trigonal KGaThBr₆ (P-31c) / r²SCAN+rVV10 / EFG Vzz (Br): -7.36 ×10²¹ V/m² / electric field gradient asymmetry η at the bromine nucleus: 0.44 / unsigned quadrupole coupling constant (QCC) of Br: 54.9 MHz / max. NQR freq. (Br): 28.3 MHz
triclinic MgMnV₄O₁₂ (P1) / r²SCAN+U / EFG Vzz (Mg): 0.63 ×10²¹ V/m² / electric field gradient asymmetry η at the magnesium nucleus: 0.47 / unsigned quadrupole coupling constant (QCC) of Mg: 3.02 MHz / max. NQR freq. (Mg): 0.870 MHz / EFG Vzz (Mn): 2.96 ×10²¹ V/m² / electric field gradient asymmetry η at the manganese nucleus: 0.78